Calculated properties

r²SCAN predicts that RbMnPaN3 in No. 11 has a me* of 2.70 m_e. r²SCAN predicts that PuNb2O8 in No. 12 has an absolute value of the spin moment μS at the Pu site (SOC included) of 1.55 Bohr magnetons and a total spin moment (SOC included) of 1.90 μB per formula unit. r²SCAN with HSE06 band edges gives an oxygen vacancy in NaPO3NH3 in No. 173 (remark: further charges may be stable) a luminescence band width at 300 K for capture of an electron by the defect with charge +1 of 1.00 eV. r²SCANh predicts that PbBiZrNbO7 in No. 76 has a total magnetic moment per atom of 0.00 Bohr magnetons per atom. r²SCAN+U predicts that Rb4Fe2O5 in No. 15 has a shear modulus μ of 15.8 GPa, a Young's modulus (Y) of 41.8 GPa, a Poisson's ratio ν of 0.32, a ρ of 4.04 g/cm3, a hydrostatic bulk modulus of 39.2 GPa and a universal anisotropy index A^U of 1.8. r²SCAN gives In8Ga6Sn in No. 148 a plasma frequency of 5.68 eV, a Fermi velocity vF (rms) of 8.16 ×10⁵ m/s, an interconnect figure of merit ρλ of 13.5 ×10⁻¹⁶ Ω m², a lowest free-carrier plasma energy of 5.44 eV, a maximum plasma frequency of 6.12 eV and a resistivity scaling figure of merit ρλ for the best axis of 12.0 ×10⁻¹⁶ Ω m². r²SCAN predicts that V2MnIr2CuAl2 in P-4m2 has a N(EF) with SOC of 0.43 per eV per atom and a binding energy per atom relative to free atoms (SOC included) of 5.08 eV atom⁻¹. r²SCAN predicts that Cd5OSe4 in No. 119 has a total magnetic moment per atom of 0.00 Bohr magnetons per atom. r²SCAN gives Ti3SiC2 in P63/mmc an rms vibrational amplitude of titanium in the c direction at 298 K of 0.054 Å, a square root of the mean-square displacement (MSD) of Ti along an axis normal to c at 298 K of 0.052 Å, an rms vibrational amplitude of silicon in the c direction at 298 K of 0.056 Å, a square root of the mean-square displacement (MSD) of Si along an axis normal to c at 298 K of 0.111 Å, an rms vibrational amplitude of carbon in the c direction at 298 K of 0.062 Å and a square root of the mean-square displacement (MSD) of C along an axis normal to c at 298 K of 0.057 Å. r²SCAN gives a dilute Sc solute in Ca2RuO4 in P21/c (remark: it replaces Ru) a solution enthalpy at the solid solubility limit of 0.31 eV and a volume difference relative to the pure host of 5.5 Å³ per solute atom. r²SCAN predicts that T′-Pr2CuO4 has an rms vibrational amplitude of praseodymium in the c direction at 298 K of 0.071 Å, a square root of the mean-square displacement (MSD) of Pr along an axis normal to c at 298 K of 0.067 Å, an rms vibrational amplitude of copper in the c direction at 298 K of 0.080 Å, a square root of the mean-square displacement (MSD) of Cu along an axis normal to c at 298 K of 0.062 Å, an rms vibrational amplitude of oxygen in the c direction at 298 K of 0.096 Å and a square root of the mean-square displacement (MSD) of O along an axis normal to c at 298 K of 0.076 Å. r²SCAN+rVV10 gives TiTa4S10 in No. 160 a N(EF) of 0.55 per eV per atom. HSE gives Zr2GaC in No. 160 a DOS within ~0.2 eV of EF of 0.238 states/eV per atom and an average electron speed at the Fermi level of 6.348 10⁵ m/s. r²SCAN shifted to the HSE06 gap predicts that CdPuF5 in C2/c has a photon energy at which the direct absorption coefficient reaches 1 μm⁻¹ of 3.38 eV, a calculated optical absorption onset relative to Eg of 0.26 eV, a photon energy at which the direct absorption coefficient reaches 10 μm⁻¹ of 6.50 eV, an absorption coefficient at 589 nm from direct transitions of 0.00 per μm and a η_max of an ideal 0.5 μm thick solar cell (direct transitions only) of 1.4 %. GGA-PBEsol predicts that an aluminum-for-iron substitution in MnFePt4Ga2 in No. 123 (sublattice concentration 1/4) has a substitution energy of -1.66 eV. r²SCAN predicts that wurtzstannite Cu2ZnSiSe4 has a Si rms displacement from equilibrium along a, ⟨u_a²⟩^(1/2), at 298 K of 0.090 Å, a r.m.s. amplitude of vibration of silicon parallel to the b axis at 298 K of 0.089 Å, an rms vibrational amplitude of silicon in the c direction at 298 K of 0.086 Å, a Se rms displacement from equilibrium along a, ⟨u_a²⟩^(1/2), at 298 K of 0.097 Å, a r.m.s. amplitude of vibration of selenium parallel to the b axis at 298 K of 0.095 Å and an rms vibrational amplitude of selenium in the c direction at 298 K of 0.092 Å. r²SCAN predicts that Ba4AgBi3O12 in No. 229 has a CIELAB lightness L* of 51, a CIELAB a* (+ red, − green) of 0.00, a color parameter b* of -2 and a CIE 1976 a,b chroma of 2. GGA-PBEsol gives Cu5S2Cl3 in C2 a volume per atom of 18.2 Å3/atom. r²SCAN predicts that Ir3Ge7 in No. 229 (calculated at 300 K) (remark: metallic, and in good metals electrons carry most of the heat; the lattice part leaves out scattering by electrons, so may be too high) has a lattice contribution to the thermal conductivity of 7.1 W m-1 K-1, a monoisotopic lattice thermal conductivity of 7.3 W m-1 K-1, a lattice thermal conductivity including grain-boundary scattering (100 nm grains) of 4.2 W m-1 K-1, a lattice component of thermal diffusivity of 3.0 mm²/s, a constant-volume heat capacity of 2.37 MJ/(m³ K) and a heat-capacity-weighted anharmonic linewidth-to-frequency ratio in percent of 0.99. PET-OMAD-S (machine-learned potential) gives ScPt2Al3 in P6/mmm a C44 of 68.42 GPa, a VRH Poisson's ratio of 0.283, a longitudinal sound speed in the polycrystalline material of 5.068 km s⁻¹, a transverse acoustic velocity vT in polycrystalline form of 2.789 km s⁻¹ and a θD from the mean sound velocity of 364.4 K. r²SCAN gives Sr2MgIn3Ga4 in No. 115 a shortest In–Ga bond length of 2.66 Å, a shortest Mg–Ga bond length of 2.80 Å and a shortest Sr–In bond length of 3.50 Å. r²SCAN+rVV10 predicts that HgIn2Se2 in No. 187 has a total magnetic moment per atom of 0.00 Bohr magnetons per atom. r²SCAN+rVV10 gives NbSe3 in P21/m (at 300 K) an ω at 50% κph accumulation of 38 1/cm and an ω at 90% κph accumulation of 132 1/cm. r²SCAN+rVV10 with HSE06 band edges gives a magnesium-for-aluminum substitution in Ba2YAlSe5 in No. 2 (remark: further charges may be stable) an acceptor ionization energy (0/−1) of 0.68 eV and an E_CBM - E(0/−1) of 1.86 eV. GGA-PBEsol predicts that LiBaAgVSe4 in No. 82 has a bulk modulus B0 of 41 GPa. r²SCAN+rVV10 predicts that a cubic Ge(110)/tetragonal InGaP2(100) [zincblende (110)] stack has a work of separation W_sep of 2.21 J/m^2, a closest approach of atoms across the junction of 2.35 Å and an interfacial dipole of -0.08 eV. r²SCAN+rVV10 predicts that a tetragonal FePt(100)/hexagonal WC(10-10) stack, coincidence cell 2 has a d_min (film–substrate) of 1.92 Å. r²SCAN predicts that Mo4AsP7 in P3m1 has a volume per atom of 16.7 Å3/atom. r²SCAN predicts that Ta5Sn2Si in I4/mcm has a volume-specific absorption cross-section σ_abs/V of a small sphere in H₂O (400–700 nm) of 13 μm²/μm³ and a volume-specific absorption cross-section σ_abs/V of a small sphere in H₂O (700–1350 nm) of 4.8 μm²/μm³. r²SCAN predicts that SrCuRuO5 in C2/c (remark: has imaginary modes) has a maximum imaginary frequency in the phonon spectrum (given as negative) of -51 1/cm. r²SCAN+DMFT at 600 K with U = 9.2 eV and a fixed double counting predicts that MgNi2P4 in No. 70 (u: 9.2, double counting: fixed, bands: r2scan, kelvin: 600) has a magnetic-ion character at the poorer band edge in DMFT, set to 0 if gapless or if a wide band determines the gap of 0.00 %. r²SCAN+rVV10 gives Ba3P in No. 166 a spin polarization P of the electric current (P < 0 for minority spin) of 0.00 %, a √⟨v_F²⟩ of 1.82 10⁵ m/s, a minimum directional plasma frequency of 0.06 eV, a ρλ product of 409.8 10⁻¹⁶ Ω m², a (ρλ)_min (best transport axis) of 276.1 10⁻¹⁶ Ω m² and a plasma energy along the a direction of 0.60 eV.